Simulation summary

Sc₆In₂O in Fm-3m by DFT (r2SCAN) => slope of ln(magnetic moment) vs. ln(volume) 0.30, bulk modulus −V(∂P/∂V) 82.1 GPa
RbCdBrCl₂ in P4/mmm by r²SCAN+rVV10 => absolute value of the nuclear quadrupole coupling constant of chlorine 24.7 MHz, highest Cl NQR frequency 12.3 MHz
CaIrB in Cmce by DFT (r2SCAN) => first-neighbor distance r(Ir–B) 2.03 angstrom, first-neighbor distance r(Ca–B) 3.03 angstrom
La₃YGe₂ in Immm by DFT (r2SCAN) => electric field gradient (EFG) V_zz at yttrium nuclei 10.6 ×10²¹ V/m², η of the EFG at Y 0.68, electric field gradient (EFG) V_zz at germanium nuclei 3.24 ×10²¹ V/m², η of the EFG at Ge 0.90, absolute value of the nuclear quadrupole coupling constant of germanium 15.3 MHz, highest Ge NQR frequency 2.38 MHz
SrCaGa₂Al₂ in P-3m1 by DFT (r2SCAN) => L* 73, colour parameter a* 8, CIELAB yellow-blue coordinate b* 8, metric chroma C*_ab 11
AlWO4 in Cmmm, (100) surface, ending in O over AlWO2, from the bulk band edges by r²SCAN+U => surface ionization energy 7.8 eV
ZrRhP in Pnma by DFT (r2SCAN) => average linear thermal expansion coefficient at 100 K 5.0 ×10⁻⁶ K⁻¹, average linear thermal expansion coefficient at 200 K 7.8 ×10⁻⁶ K⁻¹, average linear thermal expansion coefficient at 300 K 8.6 ×10⁻⁶ K⁻¹, average linear thermal expansion coefficient at 400 K 9.0 ×10⁻⁶ K⁻¹, average linear thermal expansion coefficient at 500 K 9.2 ×10⁻⁶ K⁻¹, average linear thermal expansion coefficient at 700 K 9.3 ×10⁻⁶ K⁻¹
ScAl2B6 in P6/mmm by DFT (r2SCAN) => cell volume per atom 9 A^3/atom